Computed values

PET-OMAD-S (machine-learned potential) run on SrMoPO2 (space group P4/mmm, tetragonal) finished: unit-cell volume (Z = 1) = 76.73 Å³
r2SCAN+U run on Li6Mn2O5F2 (space group P1) finished: volume of the unit cell (Z = 2) = 278.1 Å³
vdW-DF3-opt2 run on Ti-Co-Ag compound Ti2Co2Ag (space group P4/mbm, tetragonal) finished: unit cell volume (10 atoms) = 135.7 Å³, volume per atom = 13.57 Å³
r2SCAN run on niobium chromium boride Nb2CrB2 (space group P4/mbm, tetragonal) finished: unit cell volume = 114.3 Å³, number of atoms in the cell = 10
r2SCAN run on yttrium scandium nitride YScN2 (space group C2/m, monoclinic) finished: volume of the unit cell = 314.4 Å³, number of atoms in the cell = 24, volume per atom = 13.10 Å³
rev-vdW-DF2 run on tantalum cadmium carbide Ta2CdC (space group P63/mmc, hexagonal) finished: volume of the conventional unit cell = 123.3 Å³, number of formula units Z = 2
r2SCAN+rVV10 run on Ag2SnTe2Se (space group Cmc21, orthorhombic) finished: cell volume = 745.7 Å³, number of formula units Z = 4
HSE06 run on Sc4CSe2S (space group Cmmm, orthorhombic) finished: conventional cell volume = 285.3 Å³, number of formula units Z = 2, volume per atom = 17.83 Å³